LuZn3Hf3F21 in P4212 by PBE0 -> calculated electronic band gap 9.29 eV
CsLiSO4 (cesium lithium sulfate) in Pnma, Li_i defect, at the chemical potential limit most favorable to the defect by r²SCAN with HSE06 band edges (remark: further charges may be stable; The perfect crystal gains by a distortion that a defect or a carrier set off in another calculation, so it is probably unstable at 0 K, and these numbers are for the undistorted form) -> ΔEf(q = +1) with the Fermi energy at the VBM -2.91 eV, ΔEf(q = 0) with the Fermi energy at the VBM 2.75 eV